Calculated properties

According to r²SCAN, Ag1 Co1 Se2 in R3m, No. 160 has a main component V$_{zz}$ of the EFG tensor at Ag of -10.3 ×10²¹ V/m², an asymmetry parameter of the electric field gradient at Ag of 0.00, a main component V$_{zz}$ of the EFG tensor at Co of 2.81 ×10²¹ V/m², an asymmetry parameter of the electric field gradient at Co of 0.00, a magnitude of e²qQ/h at the Co site of 28.5 MHz and a position of the highest-frequency peak in the cobalt NQR spectrum of 6.11 MHz.
At the r²SCAN+U level, Cr1 Nb1 O6 Sc1 in P$\bar{3}$1c, No. 163 shows a main component V$_{zz}$ of the EFG tensor at Sc of -0.26 ×10²¹ V/m², an asymmetry parameter of the electric field gradient at Sc of 0.00, a magnitude of e²qQ/h at the Sc site of 1.39 MHz, a position of the highest-frequency peak in the scandium NQR spectrum of 0.298 MHz, a main component V$_{zz}$ of the EFG tensor at Cr of 8.91 ×10²¹ V/m² and an asymmetry parameter of the electric field gradient at Cr of 0.00.
According to r²SCAN, Au2 Co1 Ta1 in P4mm, No. 99 has a main component V$_{zz}$ of the EFG tensor at Ta of 7.62 ×10²¹ V/m², an asymmetry parameter of the electric field gradient at Ta of 0.00, a magnitude of e²qQ/h at the Ta site of 584 MHz, a position of the highest-frequency peak in the tantalum NQR spectrum of 125 MHz, a main component V$_{zz}$ of the EFG tensor at Co of 2.84 ×10²¹ V/m² and an asymmetry parameter of the electric field gradient at Co of 0.00.
At the r²SCAN level, Au17 Ca2 in R$\bar{3}$m, No. 166 shows a main component V$_{zz}$ of the EFG tensor at Ca of 1.00 ×10²¹ V/m², an asymmetry parameter of the electric field gradient at Ca of 0.00, a magnitude of e²qQ/h at the Ca site of 0.990 MHz and a position of the highest-frequency peak in the calcium NQR spectrum of 0.212 MHz.
At the r²SCAN level, Nb2 Ru1 V3 in R$\bar{3}$m, No. 166 shows a main component V$_{zz}$ of the EFG tensor at Nb of -2.99 ×10²¹ V/m², an asymmetry parameter of the electric field gradient at Nb of 0.00, a magnitude of e²qQ/h at the Nb site of 23.1 MHz, a position of the highest-frequency peak in the niobium NQR spectrum of 3.85 MHz, a main component V$_{zz}$ of the EFG tensor at V of 1.32 ×10²¹ V/m² and an asymmetry parameter of the electric field gradient at V of 0.26.
At the r²SCAN+rVV10 level, Cu1 La2 Sb4 in P$\bar{4}$m2, No. 115 shows a main component V$_{zz}$ of the EFG tensor at La of -2.41 ×10²¹ V/m², an asymmetry parameter of the electric field gradient at La of 0.59, a magnitude of e²qQ/h at the La site of 12.0 MHz, a position of the highest-frequency peak in the lanthanum NQR spectrum of 2.48 MHz, a main component V$_{zz}$ of the EFG tensor at Cu of 0.79 ×10²¹ V/m² and an asymmetry parameter of the electric field gradient at Cu of 0.00.
According to r²SCAN, Al1 Co1 Cr4 S8 in F$\bar{4}$3m, No. 216 has a main component V$_{zz}$ of the EFG tensor at Co of -2.59 ×10²¹ V/m², an asymmetry parameter of the electric field gradient at Co of 0.00, a magnitude of e²qQ/h at the Co site of 26.3 MHz, a position of the highest-frequency peak in the cobalt NQR spectrum of 5.65 MHz, a main component V$_{zz}$ of the EFG tensor at Al of 0.23 ×10²¹ V/m² and an asymmetry parameter of the electric field gradient at Al of 0.00.
At the r²SCAN+rVV10 level, Ba4 Cu1 Pd1 in P2/m, No. 10 shows a main component V$_{zz}$ of the EFG tensor at Pd of -1.39 ×10²¹ V/m², an asymmetry parameter of the electric field gradient at Pd of 0.43, a magnitude of e²qQ/h at the Pd site of 22.2 MHz, a position of the highest-frequency peak in the palladium NQR spectrum of 6.44 MHz, a main component V$_{zz}$ of the EFG tensor at Cu of -1.23 ×10²¹ V/m² and an asymmetry parameter of the electric field gradient at Cu of 0.50.
According to r²SCAN+rVV10, Ac1 Cl6 K2 Na1 in P2$_{1}$/c, No. 14 has a main component V$_{zz}$ of the EFG tensor at K of -1.03 ×10²¹ V/m², an asymmetry parameter of the electric field gradient at K of 0.79, a magnitude of e²qQ/h at the K site of 1.51 MHz, a position of the highest-frequency peak in the potassium NQR spectrum of 0.827 MHz, a main component V$_{zz}$ of the EFG tensor at Na of 0.167 ×10²¹ V/m² and an asymmetry parameter of the electric field gradient at Na of 0.35.
According to r²SCAN, Co4 Ni1 S8 in F$\bar{4}$3m, No. 216 has a main component V$_{zz}$ of the EFG tensor at Co of -1.48 ×10²¹ V/m², an asymmetry parameter of the electric field gradient at Co of 0.00, a magnitude of e²qQ/h at the Co site of 15.0 MHz and a position of the highest-frequency peak in the cobalt NQR spectrum of 3.22 MHz.
At the r²SCAN+rVV10 level, C$_{20}$H$_{44}$N$_{4}$NiO$_{4}$P$_{2}$S$_{4}$ in P$\bar{1}$, No. 2 shows a main component V$_{zz}$ of the EFG tensor at Ni of -19.1 ×10²¹ V/m², an asymmetry parameter of the electric field gradient at Ni of 0.22, a magnitude of e²qQ/h at the Ni site of 74.7 MHz, a position of the highest-frequency peak in the nickel NQR spectrum of 37.7 MHz, a main component V$_{zz}$ of the EFG tensor at P of -3.22 ×10²¹ V/m² and an asymmetry parameter of the electric field gradient at P of 0.11.
According to r²SCAN, As1 S1 Sc3 in Pnma, No. 62 has a main component V$_{zz}$ of the EFG tensor at As of 6.53 ×10²¹ V/m², an asymmetry parameter of the electric field gradient at As of 0.29, a magnitude of e²qQ/h at the As site of 49.1 MHz, a position of the highest-frequency peak in the arsenic NQR spectrum of 24.9 MHz, a main component V$_{zz}$ of the EFG tensor at S of 2.60 ×10²¹ V/m² and an asymmetry parameter of the electric field gradient at S of 0.07.
According to r²SCAN+rVV10, RbNaCd2Cl6 in C2/c has a main component V$_{zz}$ of the EFG tensor at Rb of -3.29 ×10²¹ V/m², an asymmetry parameter of the electric field gradient at Rb of 0.65, a magnitude of e²qQ/h at the Rb site of 10.6 MHz, a position of the highest-frequency peak in the rubidium NQR spectrum of 5.67 MHz, a main component V$_{zz}$ of the EFG tensor at Na of -0.76 ×10²¹ V/m² and an asymmetry parameter of the electric field gradient at Na of 0.15.
According to r²SCAN, Ni1 Sn1 Te1 in Pca2$_{1}$, No. 29 has a main component V$_{zz}$ of the EFG tensor at Te of -5.61 ×10²¹ V/m² and an asymmetry parameter of the electric field gradient at Te of 0.41.
According to r²SCAN, Bi1 O6 Ta1 Zr1 in P$\bar{3}$1c, No. 163 has a main component V$_{zz}$ of the EFG tensor at O of 3.53 ×10²¹ V/m², an asymmetry parameter of the electric field gradient at O of 0.17, a magnitude of e²qQ/h at the O site of 2.18 MHz and a position of the highest-frequency peak in the oxygen NQR spectrum of 0.651 MHz.
At the r²SCAN+rVV10 level, C14H18BrNO4S in P21 shows a main component V$_{zz}$ of the EFG tensor at N of -10.8 ×10²¹ V/m², an asymmetry parameter of the electric field gradient at N of 0.15, a magnitude of e²qQ/h at the N site of 5.33 MHz, a position of the highest-frequency peak in the nitrogen NQR spectrum of 4.20 MHz, a main component V$_{zz}$ of the EFG tensor at S of 6.29 ×10²¹ V/m² and an asymmetry parameter of the electric field gradient at S of 0.28.